Simulation summary

V5Si3 (P63/mcm) / DFT (r2SCAN) / S_vib(50 K): 4.8 J/(mol K) / S_vib(100 K): 32.8 J/(mol K) / S_vib(200 K): 106.4 J/(mol K) / S_vib(298 K): 168.8 J/(mol K) / S_vib(600 K): 296.0 J/(mol K) / S_vib(1000 K): 394.4 J/(mol K) [observed: V5Si3 (I4/mcm): standard entropy 208.78 J/(mol K) (298 K)]
Bi2In4S9 (P-3c1) / DFT (r2SCAN) / S_vib(50 K): 74 J/(mol K) / S_vib(100 K): 195 J/(mol K) / S_vib(200 K): 392 J/(mol K) / S_vib(298 K): 526 J/(mol K) / S_vib(600 K): 778 J/(mol K) / S_vib(1000 K): 968 J/(mol K)
Ba6SrZr(BO3)6 (R-3) / DFT (r2SCAN) / S_vib(50 K): 70 J/(mol K) / S_vib(100 K): 218 J/(mol K) / S_vib(200 K): 483 J/(mol K) / S_vib(298 K): 685 J/(mol K) / S_vib(600 K): 1126 J/(mol K) / S_vib(1000 K): 1498 J/(mol K)
Ba₂NdRuO₆ (#12) / DFT (r2SCAN) / S_vib(50 K): 28 J/(mol K) / S_vib(100 K): 86 J/(mol K) / S_vib(200 K): 187 J/(mol K) / S_vib(298 K): 264 J/(mol K) / S_vib(600 K): 421 J/(mol K) / S_vib(1000 K): 545 J/(mol K)
Na2Ba2UO2S4 (P-1) / DFT (r2SCAN) / S_vib(50 K): 46 J/(mol K) / S_vib(100 K): 131 J/(mol K) / S_vib(200 K): 268 J/(mol K) / S_vib(298 K): 364 J/(mol K) / S_vib(600 K): 546 J/(mol K) / S_vib(1000 K): 683 J/(mol K)
CdI2-type titanium dichloride (TiCl2) (#164) / r2SCAN+U+rVV10 / S_vib(50 K): 8.4 J/(mol K) / S_vib(100 K): 28.2 J/(mol K) / S_vib(200 K): 65.4 J/(mol K) / S_vib(298 K): 91.8 J/(mol K) / S_vib(600 K): 141.9 J/(mol K) / S_vib(1000 K): 179.7 J/(mol K) [observed: standard entropy 87.4 J/(mol K) (298 K)]
KLa2NbO6 (C2/m) / DFT (r2SCAN) / S_vib(50 K): 17 J/(mol K) / S_vib(100 K): 64 J/(mol K) / S_vib(200 K): 157 J/(mol K) / S_vib(298 K): 232 J/(mol K) / S_vib(600 K): 388 J/(mol K) / S_vib(1000 K): 511 J/(mol K)
zinc tin phosphide (ZnSnP₂) (#115) / DFT (r2SCAN) / S_vib(50 K): 12.4 J/(mol K) / S_vib(100 K): 37.6 J/(mol K) / S_vib(200 K): 82.8 J/(mol K) / S_vib(298 K): 116.4 J/(mol K) / S_vib(600 K): 182.4 J/(mol K) / S_vib(1000 K): 232.4 J/(mol K) [observed: ZnSnP2 (I-42d): standard entropy 138.6 J/(mol K)]